{"formula": "Pbca ZnAs(010) on I-42d CuInS2(110)", "xc": "r2SCAN+rVV10", "W_sep [J/m²]": 0.718, "closest atomic contact across the interface [angstrom]": 2.32, "dipole potential step across the interface [eV]": -0.362}
{"formula": "film of orthorhombic CaTiO3(100) on cubic BeSe(110)", "xc": "r2SCAN+rVV10", "W_sep [J/m²]": 1.34, "closest atomic contact across the interface [angstrom]": 1.59, "dipole potential step across the interface [eV]": -2.11}
{"formula": "film of orthorhombic VB(010) on orthorhombic V2B3(010)", "xc": "r2SCAN+rVV10", "W_sep [J/m²]": 8.47, "closest atomic contact across the interface [angstrom]": 2.30, "work function difference (VB minus V2B3) [eV]": -0.172}
{"formula": "P6/mmm TaB2(10-11) on I41/amd Mo2N(100)", "xc": "r2SCAN+rVV10", "W_sep [J/m²]": 3.11, "closest atomic contact across the interface [angstrom]": 2.19, "work function difference (TaB2 minus Mo2N) [eV]": 0.474}
{"formula": "P4/mmm FePt(001) on P-4m2 InGaSb2(001) [zincblende (100)]", "xc": "r2SCAN+rVV10", "remark": "this method failed a lab check: work of separation", "W_sep [J/m²]": 2.30}
{"formula": "film of B1 KI(110) on monoclinic As2Se3(010)", "xc": "r2SCAN+rVV10", "W_sep [J/m²]": 0.23, "closest atomic contact across the interface [angstrom]": 3.34, "dipole potential step across the interface [eV]": -0.27}
{"formula": "film of orthorhombic LaYO3(100) on cubic CdS(110)", "xc": "r2SCAN+rVV10", "W_sep [J/m²]": 1.16, "closest atomic contact across the interface [angstrom]": 2.17, "dipole potential step across the interface [eV]": -0.74}
{"formula": "I41/amd Sn(100) on P-421c Pd4Se(100)", "xc": "r2SCAN+rVV10", "W_sep [J/m²]": 2.99, "closest atomic contact across the interface [angstrom]": 2.56}
{"formula": "film of rutile RuO2(100) on cubic Li2Te(111), fit 3", "xc": "r2SCAN+rVV10", "remark": "this method failed a lab check: work of separation", "W_sep [J/m²]": 0.598}
{"formula": "film of cubic SiGe(110) on cubic PoO2(110)", "xc": "r2SCAN+rVV10", "W_sep [J/m²]": 2.65, "closest atomic contact across the interface [angstrom]": 1.63}
{"formula": "Fm-3m NaBr(100) on C2/m Ga2O3(100)", "xc": "r2SCAN+rVV10", "W_sep [J/m²]": 0.291, "closest atomic contact across the interface [angstrom]": 2.96, "dipole potential step across the interface [eV]": -0.367}
{"formula": "film of monoclinic HfSe3(10-1) on cubic Cs2SnCl6(110), fit 2", "xc": "r2SCAN+rVV10", "W_sep [J/m²]": 0.242, "closest atomic contact across the interface [angstrom]": 3.01, "dipole potential step across the interface [eV]": 0.627}
{"formula": "P21/m TiS3(001) on P2/c ScNbO4(010)", "xc": "r2SCAN+rVV10", "W_sep [J/m²]": 0.34, "closest atomic contact across the interface [angstrom]": 3.00, "dipole potential step across the interface [eV]": -0.33}
{"formula": "film of tetragonal BaTe2(112) on orthorhombic Sr2Nb2O7(010)", "xc": "r2SCAN+rVV10", "W_sep [J/m²]": 0.57, "closest atomic contact across the interface [angstrom]": 2.71, "dipole potential step across the interface [eV]": 0.22}
{"formula": "film of orthorhombic BeSiN2(100) on tetragonal NbO2(100)", "xc": "r2SCAN+rVV10", "W_sep [J/m²]": 1.76, "closest atomic contact across the interface [angstrom]": 1.59, "dipole potential step across the interface [eV]": 0.92}
{"formula": "I4/mmm In(101) on P-6m2 ZrTe(11-20)", "xc": "r2SCAN+rVV10", "W_sep [J/m²]": 1.28, "closest atomic contact across the interface [angstrom]": 2.99, "work function difference (In minus ZrTe) [eV]": 0.273}
{"formula": "film of half-Heusler TmNiSb(110) on rhombohedral LaAlO3(10-14)", "xc": "r2SCAN+rVV10", "W_sep [J/m²]": 1.06, "closest atomic contact across the interface [angstrom]": 1.97, "dipole potential step across the interface [eV]": 0.683}
{"formula": "film of fcc Pd(100) on orthorhombic CsCuO(110)", "xc": "r2SCAN+rVV10", "remark": "this method failed a lab check: work of separation", "W_sep [J/m²]": 0.601}
{"formula": "P-3m1 Ta2C(0001) on C2/c CaGa4O7(100)", "xc": "r2SCAN+rVV10", "remark": "this method failed a lab check: work of separation", "W_sep [J/m²]": 3.21}
{"formula": "Im-3m Nb(111) on Fddd TiSi2(001)", "xc": "r2SCAN+rVV10", "W_sep [J/m²]": 3.80, "closest atomic contact across the interface [angstrom]": 2.45, "work function difference (Nb minus TiSi2) [eV]": 0.25}
{"formula": "Cmcm BaPdS2(110) on P-4m2 CdZnTe2(100) [zincblende (110)]", "xc": "r2SCAN+rVV10", "W_sep [J/m²]": 0.496, "closest atomic contact across the interface [angstrom]": 2.60, "dipole potential step across the interface [eV]": -1.70}
{"formula": "film of stannite Cu2CdSnTe4(001) on cubic MgRh2O4(100)", "xc": "r2SCAN+rVV10", "W_sep [J/m²]": 1.60, "closest atomic contact across the interface [angstrom]": 1.86, "dipole potential step across the interface [eV]": -0.907}
{"formula": "film of WC-type MoP(10-10) on tetragonal TeO2(110)", "xc": "r2SCAN+rVV10", "remark": "this method failed a lab check: work of separation", "W_sep [J/m²]": 0.69}
{"formula": "film of tetragonal Sn(110) on orthorhombic GeSe(100)", "xc": "r2SCAN+rVV10", "remark": "this method failed a lab check: work of separation", "W_sep [J/m²]": 0.47}
{"formula": "film of hexagonal Zr(10-10) on orthorhombic MgGeN2(100)", "xc": "r2SCAN+rVV10", "remark": "this method failed a lab check: work of separation", "W_sep [J/m²]": 3.75}
{"formula": "ZrSi(210) (FeB structure) with a Cd(0001) overlayer", "xc": "r2SCAN+rVV10", "W_sep [J/m²]": 1.38, "work of adhesion (limited to the metal's work of cohesion) [J/m²]": 0.92, "Young–Dupré contact angle [degrees]": 0, "vertical distance across the interface [angstrom]": 2.30}
{"formula": "film of cubic HoTl(100) on cubic BeS(110)", "xc": "r2SCAN+rVV10", "remark": "this method failed a lab check: work of separation", "W_sep [J/m²]": 1.39}
{"formula": "film of cubic Xe(100) on hexagonal CdSe(10-10), fit 3", "xc": "r2SCAN+rVV10", "W_sep [J/m²]": 0.159, "closest atomic contact across the interface [angstrom]": 3.63, "dipole potential step across the interface [eV]": -0.263}
{"formula": "film of hexagonal Pt2Si3(0001) on X1-La2SiO5(100)", "xc": "r2SCAN+rVV10", "remark": "this method failed a lab check: work of separation", "W_sep [J/m²]": 1.44}
{"formula": "I4/mmm In(110) on Fm-3m BaS(100)", "xc": "r2SCAN+rVV10", "remark": "this method failed a lab check: work of separation", "W_sep [J/m²]": 0.538}
{"formula": "film of α-Ti2Se(100) on α-Pt2Si(101)", "xc": "r2SCAN+rVV10", "W_sep [J/m²]": 2.82, "closest atomic contact across the interface [angstrom]": 2.39, "work function difference (Ti2Se minus Pt2Si) [eV]": -1.16}
{"formula": "film of cubic GaN(100) on cubic PbTe(100)", "xc": "r2SCAN+rVV10", "W_sep [J/m²]": 1.93, "closest atomic contact across the interface [angstrom]": 2.39, "dipole potential step across the interface [eV]": -1.04}